Calculated properties

monoclinic In4Sb3P [Cm, no. 8]; HSE06 (remark: doubtful: it includes the strain energy of another functional's geometry); formation energy referenced to the P63mc phases of InSb and InP 42.75 meV atom⁻¹